DFT results

LaScO$_{2}$Se [Cmcm] (+2.4% uniaxial strain along [100]) was studied in HSE06 hybrid DFT, where its theoretical min. direct gap equals 3.113 eV, its ΔE vs. the undeformed cell equals 4.406 meV per atom and its uniaxial stress σ (positive in tension) equals 3.429 GPa.